Computed values

According to r²SCAN, Cs2Sb (Pnma, no. 62) has a unit-cell volume of 1190 Å³ and a number of formula units Z of 8. According to SevenNet-l3i5 (machine-learned potential), Fe4RbKAs4 (Cmmm, no. 65) has a cell volume of 410.0 Å³, a number of atoms in the cell of 20 and a volume per atom of 20.50 Å³.